| Crystal | Symmetry | System | Method | Remark | Result |
|---|---|---|---|---|---|
| tetragonal CaNi2Ga2 | I4/mmm, No. 139 | - | r2SCAN meta-GGA | - | shear modulus μ 28 GPa; Young's modulus (Y) 76 GPa |
| rhombohedral MgRh3(SO4)6 | R3, No. 146 | - | r2SCAN meta-GGA | - | ⟨V_Bader⟩(Mg) 4.6 Å³; ⟨V_Bader⟩(Rh) 11.6 Å³; ⟨V_Bader⟩(S) 3.5 Å³; ⟨V_Bader⟩(O) 14.5 Å³ |
| cubic Rb4LiCd3F12 | Im-3m, No. 229 | - | HSE06 hybrid DFT | - | calculated Eg (one spin channel) 6.37 eV |
| tetragonal LaYMg2 | P4/mmm, No. 123 | - | r2SCAN meta-GGA | - | orbital-resolved DOS at EF for La 5d (eV⁻¹ per La atom) 1.38; orbital-resolved DOS at EF for La 4f (eV⁻¹ per La atom) 0.11; orbital-resolved DOS at EF for Y 4d (eV⁻¹ per Y atom) 1.23 |
| BiTiOx glass (Bi:Ti = 68:32) | - | - | r2SCAN+rVV10 | a learned potential made the glass | density ρ 7.485 g/cm3; Young's modulus (Y) 63.109 GPa; average cation coordination number 5.442; bond length (mean) 2.192 Å; E_form -2.037 eV per atom |
| tetragonal Hf2Ge | I4/mcm, No. 140 | beryllium at the germanium position, Be doping level: 25% | DFT (PBEsol) | - | electronic density of states near the Fermi level (within about 0.4 eV) 0.753 states/eV per atom |
| hexagonal Hf3Ta3GeSi2 | P-62m, No. 189 | - | PET-OMat-S (machine-learned potential) | - | formation energy per atom -0.54 eV per atom |
| orthorhombic Ca2MgIr2 | Immm, No. 71 | - | r2SCAN meta-GGA | - | shortest Ir–Ir bond length 2.52 Å; NN Mg–Ir separation 2.66 Å; NN Ca–Ir separation 3.06 Å |
| monoclinic Cu2ZnGeTeS3 | Cm, No. 8 | temperature: 300 K | r2SCAN meta-GGA | - | median phonon mean free path for heat conduction 130 nm; median vg (heat carriers) 2.5 km/s; median phonon lifetime (heat-carrying modes) 48 ps |
| tetragonal Nb2AuIn | I4/mmm, No. 139 | - | r2SCAN meta-GGA | - | C11 199 GPa; C12 182 GPa; C13 120 GPa; C33 245 GPa; C44 98.1 GPa; C66 74.6 GPa |
| tetragonal AlB4N5 | I-4, No. 82 | biaxially strained by +4.5% in the (001) plane | HSE06+BSE | - | binding energy of the lowest zero-momentum exciton 0.299 eV; refractive index at λ = 589 nm from the Bethe–Salpeter equation 2.161 |
| monoclinic HfZr2S3Se3 | Cm, No. 8 | biaxially strained by +1.6% in the (001) plane | r2SCAN+D3(BJ) | - | V/N 24.5 A^3/atom |
| tetragonal Al4N3P | I-42m, No. 121 | - | DFT (PBEsol) | doubtful | static dielectric constant ε0 10.5 |
| monoclinic Cd2Ge3 | C2/m, No. 12 | - | HSE06 hybrid DFT | - | formation energy per atom 0.32 eV per atom |
| orthorhombic Cs7Au5O2 | Immm, No. 71 | - | HSE06 + spin-orbit coupling | - | ratio of electrical conductivity to relaxation time at 900 K without doping 0.00025 ×10¹⁸ per Ω m s |
| ZrTiS6 | Pm | at 600 K | r2SCAN+rVV10 | - | phonon thermal conductivity (κph) 3.1 W m-1 K-1; κL (isotopically pure) 3.1 W m-1 K-1; lattice thermal conductivity at a grain size of 100 nm 2.4 W m-1 K-1; phononic thermal diffusivity 1.5 mm²/s; heat capacity at constant volume (Cv) 2.02 MJ/(m³ K); heat-capacity-weighted mean anharmonic linewidth relative to frequency (%) 6.5 |